DFT results

r2SCAN with HSE06 band edges run on Cu₂SiSe₃ (Cc, No. 9), point defect Cuᵢ (remark: further charges may be stable) finished: ZPL (h⁺ capture at q = -1) = 1.23 eV, E_rel (h⁺ capture at q = -1) = 0.24 eV, average phonon energy ⟨ħω⟩ for hole trapping at a defect of charge -1 = 25 meV, lower-bound estimate of the Huang–Rhys parameter S for hole trapping in charge state -1 = 9.6, classical activation barrier to radiationless hole capture at a centre of charge -1 = 1.04 eV, Eem (radiative h⁺ capture, initial charge -1) = 0.99 eV
r2SCAN+rVV10 with HSE06 band edges run on CuCsS₄ (P2₁2₁2₁, No. 19), point defect V_S, 4a position with (x, y, z) = (0.18, 0.9, 0.1) (remark: further charges may be stable) finished: ZPL (h⁺ capture at q = -1) = 1.76 eV, E_rel (h⁺ capture at q = -1) = 0.68 eV, average phonon energy ⟨ħω⟩ for hole trapping at a defect of charge -1 = 17 meV, lower-bound estimate of the Huang–Rhys parameter S for hole trapping in charge state -1 = 41.2, classical activation barrier to radiationless hole capture at a centre of charge -1 = 0.43 eV, Eem (radiative h⁺ capture, initial charge -1) = 1.08 eV
r2SCAN with HSE06 band edges run on ordered AgGa₀.₅Al₀.₅O₂ (P3̄m1, No. 164), point defect Hᵢ (remark: further charges may be stable) finished: ZPL (h⁺ capture at q = -1) = 2.25 eV, E_rel (h⁺ capture at q = -1) = 0.35 eV, average phonon energy ⟨ħω⟩ for hole trapping at a defect of charge -1 = 72 meV, lower-bound estimate of the Huang–Rhys parameter S for hole trapping in charge state -1 = 4.8, classical activation barrier to radiationless hole capture at a centre of charge -1 = 2.59 eV, Eem (radiative h⁺ capture, initial charge -1) = 1.90 eV
r2SCAN with HSE06 band edges run on Zr3O3N2 (Cm), C on O's site, site 2a at 0.55 0 0.01 (remark: further charges may be stable) finished: zero-phonon transition energy for electron capture by the q = +2 defect = 1.98 eV, reorganization energy for electron capture by the q = +2 defect = 0.83 eV, mean energy of the phonons coupled to electron capture by a center of charge +2 = 89 meV, classical electron capture barrier for charge state +2 = 0.39 eV, peak emission energy Eem for electron capture at charge +2 (if radiative) = 1.15 eV, spectral width of the emission at T = 300 K (e⁻ capture, initial q = +2) = 0.66 eV